1. Be₀.₈La₀.₂O₁.₁/GaN interface: dielectric-dependent PBE0 (remark: a learned potential made the glass) calculated band-gap energy of the gate insulator 7.052 eV
2. Hf₀.₈Si₀.₂O₂/Si interface: dielectric-dependent PBE0 (remark: a learned potential made the glass; this method failed its lab check) calculated band-gap energy of the gate insulator 6.599 eV
3. amorphous Lu0.5Zr0.5O1.5N0.17 on Ge: dielectric-dependent PBE0 (remark: a learned potential made the glass; this method failed its lab check) calculated band-gap energy of the gate insulator 4.822 eV
4. amorphous Ba0.7Al0.3O1.15 on 4H-SiC: dielectric-dependent PBE0 (remark: a learned potential made the glass) calculated band-gap energy of the gate insulator 4.73 eV